Simulation summary

CaGdPTe (R3m) was studied in HSE12 (remark: another spin order may be lower), where its total magnetic moment per formula unit equals 7.0 μ_B.

Within r²SCAN, PbGeF6 (R-3) is found to have a total magnetic moment of 0.00 μB per formula unit.

Within PBEsol, IrMn (Pm-3m) (remark: another spin order may be lower) is found to have a magnetic moment of 3.91 μB per formula unit.

V3PdCd8 (P4/mmm) was studied in PBEsol (remark: not the ground state), where its magnetic moment equals 8.49 μB per formula unit.